- Ir₃Rh₄Mg [C2/m]: r2SCAN meta-GGA formation energy relative to the convex hull 31 meV/atom, cohesion energy 5.74 eV atom⁻¹, total DOS at the Fermi energy 0.82 per eV per atom, Sommerfeld parameter γ from the bare DOS at EF 15.52 mJ/(mol K²), ρ 14.95 g cm⁻³, E_form (SOC) -0.144 eV atom⁻¹
- CrCuCsTe₂Se [P2₁/m]: r2SCAN+rVV10 formation energy relative to the convex hull 36 meV/atom, cohesion energy 3.41 eV atom⁻¹, total DOS at the Fermi energy 0.26 per eV per atom, Sommerfeld parameter γ from the bare DOS at EF 3.72 mJ/(mol K²), ρ 5.60 g cm⁻³, E_form (SOC) -0.682 eV atom⁻¹
- Al₂PdTi₃C [Fd3̄m]: r2SCAN meta-GGA formation energy relative to the convex hull 0.0 meV/atom, cohesion energy 5.52 eV atom⁻¹, total DOS at the Fermi energy 0.91 per eV per atom, Sommerfeld parameter γ from the bare DOS at EF 14.98 mJ/(mol K²), ρ 5.35 g cm⁻³
- Al₃Ca₃SbSi₂O₁₄ [P321]: r2SCAN meta-GGA V(300 K) 12.05 A^3/atom, theoretical density at a temperature of 300 K 3.61 g cm⁻³, bulk modulus K0 in the static approximation 117 GPa, incompressibility at 0 K 114 GPa, incompressibility at 300 K 112 GPa, Cp(300 K) 396 J/(mol K)
- Hf2Ti2VSe10 [C2/m]: PBEsol+DMFT Sommerfeld coefficient γ 45.47 mJ/(mol K²)
- ZnAuNiTi [F4̄3m]: r2SCAN meta-GGA formation energy relative to the convex hull 84 meV/atom, cohesion energy 3.88 eV atom⁻¹, total DOS at the Fermi energy 0.75 per eV per atom, Sommerfeld parameter γ from the bare DOS at EF 7.12 mJ/(mol K²), ρ 10.69 g cm⁻³, E_form (SOC) -0.344 eV atom⁻¹
- La2ZnPtO6 [P21/c]: r2SCAN meta-GGA phonon entropy Sph(50 K) 19 J/(mol K), phonon entropy Sph(100 K) 65 J/(mol K), phonon entropy Sph(200 K) 157 J/(mol K), phonon entropy Sph(298 K) 232 J/(mol K), phonon entropy Sph(600 K) 388 J/(mol K), phonon entropy Sph(1000 K) 511 J/(mol K)
- RuNb₃ [Pm3̄n]: PBEsol+DMFT Sommerfeld coefficient γ 8.504 mJ/(mol K²)
- NaLi2Np2O7 [I4/mmm]: r2SCAN meta-GGA formation energy relative to the convex hull 97 meV/atom, cohesion energy 5.50 eV atom⁻¹, total DOS at the Fermi energy 0.22 per eV per atom, Sommerfeld parameter γ from the bare DOS at EF 6.2 mJ/(mol K²), ρ 6.51 g cm⁻³, E_form (SOC) -2.808 eV atom⁻¹
- ZnCo₃ (1 1 0) surface [P4/mmm], 3.6 Å slab: PBEsol+DMFT Sommerfeld coefficient γ 145.64 mJ/(mol K²)
- Ga₄AgIrSc₂ [Amm2]: r2SCAN meta-GGA formation energy relative to the convex hull 72 meV/atom, cohesion energy 4.28 eV atom⁻¹, total DOS at the Fermi energy 0.39 per eV per atom, Sommerfeld parameter γ from the bare DOS at EF 7.36 mJ/(mol K²), ρ 8.14 g cm⁻³, E_form (SOC) -0.607 eV atom⁻¹
- Fe₂YLuLi₂H₁₂ [I4̄2d], element: Li: r2SCAN, harmonic upper edge divided by lower edge of the lowest-frequency gap in the r2SCAN phonon spectrum (set to 1 without a gap) 1.12, E_ZPE (r2SCAN) 156.6 meV/atom, S_vib(298 K, r2SCAN) 198 J/(mol K), average vibrational frequency of Li (r2SCAN) 267 1/cm, mean force constant of Li (r2SCAN) 30 N/m, square root of the one-axis MSD of lithium atoms at 0 K calculated with the r²SCAN functional 0.0983 Å
- RuZn3 [I4/mmm]: r2SCAN meta-GGA formation energy relative to the convex hull 61 meV/atom, cohesion energy 2.79 eV atom⁻¹, total DOS at the Fermi energy 0.39 per eV per atom, Sommerfeld parameter γ from the bare DOS at EF 3.72 mJ/(mol K²), ρ 9.11 g cm⁻³
- Ni₃CuS₄ [P4̄3m]: PBEsol+DMFT Sommerfeld coefficient γ 18.928 mJ/(mol K²)
- MoTi₃Hf₂N₆ [P3̄m1]: PBEsol+DMFT Sommerfeld coefficient γ 13.38 mJ/(mol K²)
- CrMnO₃ [P1̄]: r2SCAN+U phonon entropy Sph(50 K) 2.0 J/(mol K), phonon entropy Sph(100 K) 11.5 J/(mol K), phonon entropy Sph(200 K) 43.5 J/(mol K), phonon entropy Sph(298 K) 75.5 J/(mol K), phonon entropy Sph(600 K) 149.0 J/(mol K), phonon entropy Sph(1000 K) 209.5 J/(mol K)
- gallium arsenide (GaAs) [P4₂/mnm]: r2SCAN+rVV10 phonon entropy Sph(50 K) 8.0 J/(mol K), phonon entropy Sph(100 K) 23.0 J/(mol K), phonon entropy Sph(200 K) 48.4 J/(mol K), phonon entropy Sph(298 K) 66.4 J/(mol K), phonon entropy Sph(600 K) 99.8 J/(mol K), phonon entropy Sph(1000 K) 125.0 J/(mol K) [measured: GaAs (zincblende, F-43m): standard entropy = 64.2 J/(mol K) (298.15 K)]
- LaPmPdSe3 [P21/m]: r2SCAN+rVV10 formation energy relative to the convex hull 46 meV/atom, total DOS at the Fermi energy 0.02 per eV per atom, Sommerfeld parameter γ from the bare DOS at EF 0.30 mJ/(mol K²), ρ 6.89 g cm⁻³
- Bi₂Ti₃HfP₂ (112̄0) surface [P3m1], 3.7 Å slab: PBEsol+DMFT Sommerfeld coefficient γ 19.096 mJ/(mol K²)
- Cs2KMnF6 [I4/mmm]: r2SCAN+U constant-volume heat capacity (Cv, 50 K) 82 J/(mol K), constant-volume heat capacity (Cv, 100 K) 147 J/(mol K), constant-volume heat capacity (Cv, 200 K) 204 J/(mol K), constant-volume heat capacity (Cv, 298 K) 225 J/(mol K), constant-volume heat capacity (Cv, 600 K) 242 J/(mol K), constant-volume heat capacity (Cv, 1000 K) 247 J/(mol K)
- Ta6Mo5Co [Immm]: r2SCAN meta-GGA formation energy relative to the convex hull 21 meV/atom, cohesion energy 6.90 eV atom⁻¹, total DOS at the Fermi energy 0.54 per eV per atom, Sommerfeld parameter γ from the bare DOS at EF 15.4 mJ/(mol K²), ρ 13.8 g cm⁻³, E_form (SOC) -0.186 eV atom⁻¹
- RhYH₃ [Cmcm]: r2SCAN meta-GGA formation energy relative to the convex hull 0.0 meV/atom, cohesion energy 4.02 eV atom⁻¹, total DOS at the Fermi energy 0.10 per eV per atom, Sommerfeld parameter γ from the bare DOS at EF 1.15 mJ/(mol K²), ρ 6.45 g cm⁻³
- Ga₂SrGe₂ [Pnma]: r2SCAN meta-GGA formation energy relative to the convex hull 20 meV/atom, cohesion energy 3.45 eV atom⁻¹, total DOS at the Fermi energy 0.13 per eV per atom, Sommerfeld parameter γ from the bare DOS at EF 1.60 mJ/(mol K²), ρ 5.39 g cm⁻³
- BaNi3Li2 [P6/mmm], on the lattice of BaNi3Zn2: PBEsol+DMFT Sommerfeld coefficient γ 9.030 mJ/(mol K²)
- L21 AlVNi₂: r2SCAN meta-GGA formation energy relative to the convex hull 40 meV/atom, cohesion energy 4.79 eV atom⁻¹, total DOS at the Fermi energy 0.76 per eV per atom, Sommerfeld parameter γ from the bare DOS at EF 7.16 mJ/(mol K²), ρ 6.83 g cm⁻³ [measured: Sommerfeld coefficient = 14.168 mJ/(mol K²) (Heusler)]
- Au₂Sc₄O [I4/mmm]: r2SCAN meta-GGA formation energy relative to the convex hull 90 meV/atom, cohesion energy 5.12 eV atom⁻¹, total DOS at the Fermi energy 0.98 per eV per atom, Sommerfeld parameter γ from the bare DOS at EF 16.10 mJ/(mol K²), ρ 7.56 g cm⁻³, E_form (SOC) -1.471 eV atom⁻¹
- GeSiSbSe glass (atomic ratio Ge:Si:Sb:Se = 13:20:25:42): r2SCAN+rVV10 (remark: a learned potential made the glass) phonon entropy at 300 K 4.58 k_B per atom, energy of zero-point motion 32.2 meV/atom
- LaRh4Sn6 [I-42m]: r2SCAN meta-GGA formation energy relative to the convex hull 0.0 meV/atom, cohesion energy 4.75 eV atom⁻¹, total DOS at the Fermi energy 0.34 per eV per atom, Sommerfeld parameter γ from the bare DOS at EF 8.7 mJ/(mol K²), ρ 8.83 g cm⁻³, E_form (SOC) -0.630 eV atom⁻¹
- Pd8AlSb2 [C2/m]: r2SCAN meta-GGA formation energy relative to the convex hull 41 meV/atom, cohesion energy 4.27 eV atom⁻¹, total DOS at the Fermi energy 0.34 per eV per atom, Sommerfeld parameter γ from the bare DOS at EF 8.9 mJ/(mol K²), ρ 10.4 g cm⁻³, E_form (SOC) -0.489 eV atom⁻¹
- MnMg₂CaSe₄ [I4/mmm]: r2SCAN meta-GGA phonon entropy Sph(50 K) 31.2 J/(mol K), phonon entropy Sph(100 K) 103.2 J/(mol K), phonon entropy Sph(200 K) 216.0 J/(mol K), phonon entropy Sph(298 K) 289.6 J/(mol K), phonon entropy Sph(600 K) 425.6 J/(mol K), phonon entropy Sph(1000 K) 527.2 J/(mol K)
- Ir₃Si₂ [P3̄m1]: r2SCAN meta-GGA formation energy relative to the convex hull 0.0 meV/atom, cohesion energy 6.82 eV atom⁻¹, total DOS at the Fermi energy 0.20 per eV per atom, Sommerfeld parameter γ from the bare DOS at EF 2.30 mJ/(mol K²), ρ 14.89 g cm⁻³, E_form (SOC) -0.647 eV atom⁻¹ [measured: Ir3Si2 (hexagonal, P63/mmc): density = 15.22 g/cm³]
- GaSO₄F [C2/c]: r2SCAN meta-GGA constant-volume heat capacity (Cv, 50 K) 16.1 J/(mol K), constant-volume heat capacity (Cv, 100 K) 46.9 J/(mol K), constant-volume heat capacity (Cv, 200 K) 90.3 J/(mol K), constant-volume heat capacity (Cv, 298 K) 115.5 J/(mol K), constant-volume heat capacity (Cv, 600 K) 150.5 J/(mol K), constant-volume heat capacity (Cv, 1000 K) 164.5 J/(mol K)